trigonal Si$_3$C$_2$Ge (P3m1, trigonal)
functional: MACE-MPA-0 (machine-learned potential)
unit-cell volume (12 atoms): 160.6 Å³

rock-salt PbSe (Fm$\bar{3}$m, cubic)
functional: DFT (PBEsol)
unit-cell volume (8 atoms): 226.6 Å³

tetragonal Ag$_2$CuAl$_9$ (P4/mmm, tetragonal)
functional: EAM (force field)
unit-cell volume: 195.8 Å³
number of formula units Z: 1
volume per atom: 16.32 Å³

rhombohedral Ba$_3$Er$_4$O$_9$ (R3, rhombohedral)
functional: DFT (r2SCAN)
unit-cell volume (hexagonal axes, 48 atoms): 793.4 Å³
volume per atom: 16.53 Å³

monoclinic ScAl$_3$O$_6$ (Cm, monoclinic)
functional: DFT (PBE)
unit-cell volume (20 atoms): 198.6 Å³
volume per atom: 9.930 Å³

monoclinic MoP$_2$ (C2/m, monoclinic)
functional: DFT (PBEsol)
unit-cell volume: 171.5 Å³
number of formula units Z: 4

monoclinic Cs$_2$AsP$_2$ (C2/m, monoclinic)
functional: vdW-DF3-opt1
unit-cell volume (Z = 4): 710.0 Å³

Mg5Ag (P-62m)
functional: DFT (r2SCAN)
unit-cell volume (Z = 1): 123.7 Å³
volume per atom: 20.61 Å³

tetragonal Ba$_2$TiZrO$_6$ (P4/mmm, tetragonal)
functional: CHGNet 0.3.0 (machine-learned potential)
unit-cell volume (10 atoms): 143.1 Å³

cubic Cu$_6$WSiSe$_8$ (F$\bar{4}$3m, cubic)
functional: DFT (r2SCAN)
unit-cell volume (64 atoms): 1364 Å³
volume per atom: 21.31 Å³

KMgP (P4/nmm)
functional: DFT (PBEsol)
unit-cell volume: 146.7 Å³
number of atoms in the cell: 6

cubic FePd$_7$ (Fm$\bar{3}$m, cubic)
functional: SevenNet-0 (machine-learned potential)
unit-cell volume (Z = 4): 484.6 Å³

In (I4/mmm)
functional: r²SCAN-L
unit-cell volume (2 atoms): 53.78 Å³
volume per atom: 26.89 Å³

trigonal In$_3$AsSb$_2$ (P$\bar{3}$m1, trigonal)
functional: DFT (PBEsol)
unit-cell volume (12 atoms): 310.1 Å³

trigonal ZnPtTeO$_6$ (P$\bar{3}$1c, trigonal)
functional: r²SCAN+rVV10
unit-cell volume (Z = 2): 200.7 Å³

tetragonal NiGe$_4$ (P4/nbm, tetragonal)
functional: PET-OMat-S (machine-learned potential)
unit-cell volume: 168.0 Å³
number of formula units Z: 2

tetragonal In$_2$AlAs$_2$Sb (I$\bar{4}$m2, tetragonal)
functional: PET-MAD-S 1.6 (machine-learned potential)
unit-cell volume (Z = 2): 340.6 Å³

monoclinic CrPt$_5$ (Pm, monoclinic)
functional: hybrid DFT (HSE06)
unit-cell volume (Z = 1): 91.24 Å³
volume per atom: 15.21 Å³

Na2CaRu4P4 (I4/mmm)
functional: DFT (r2SCAN)
unit-cell volume: 375.5 Å³
number of atoms in the cell: 22

rhombohedral Cd$_4$SnTe$_5$ (R$\bar{3}$m, rhombohedral)
functional: DFT (r2SCAN)
unit-cell volume (hexagonal axes): 863.8 Å³
number of formula units Z: 3
volume per atom: 28.79 Å³

Nb
functional: DFT (PBE)
unit-cell volume: 36.05 Å³
number of atoms in the cell: 2
volume per atom: 18.02 Å³

trigonal CaAcOsO$_6$ (P312, trigonal)
functional: DFT (r2SCAN)
unit-cell volume: 137.7 Å³
number of atoms in the cell: 9

cubic Sc$_6$In$_2$CO (Fm$\bar{3}$m, cubic)
functional: DFT (r2SCAN)
unit-cell volume (40 atoms): 722.4 Å³

orthorhombic NaGaSiS$_4$ (Cmcm, orthorhombic)
functional: DFT (r2SCAN)
unit-cell volume: 623.6 Å³
number of atoms in the cell: 28
volume per atom: 22.27 Å³

rhombohedral CsNdTe$_2$ (R$\bar{3}$m, rhombohedral)
functional: r²SCAN+rVV10
unit-cell volume (hexagonal axes, 12 atoms): 495.7 Å³

K2BaGeO4 (I-4)
functional: DFT (PBEsol)
unit-cell volume: 319.1 Å³
number of atoms in the cell: 16
volume per atom: 19.95 Å³

cubic Sn$_3$Ge$_5$ (P$\bar{4}$3m, cubic)
functional: GFN1-xTB (tight binding)
unit-cell volume (8 atoms): 216.8 Å³

cubic BeMoO$_4$ (F$\bar{4}$3m, cubic)
functional: DFT-LDA
unit-cell volume (24 atoms): 456.8 Å³

Hg7S2Se3Te2 (R3m)
functional: Stillinger-Weber (force field)
unit-cell volume (hexagonal axes, Z = 3): 1203 Å³

BaTiO3 (C2221)
functional: PET-OMat-S (machine-learned potential)
unit-cell volume (60 atoms): 828.6 Å³

WC-type MoN
functional: DFT (PBE)
unit-cell volume (2 atoms): 20.32 Å³

hexagonal Zr$_3$RuRh$_2$Ga$_3$ (P$\bar{6}$2m, hexagonal)
functional: DFT (r2SCAN)
unit-cell volume: 151.1 Å³
number of formula units Z: 1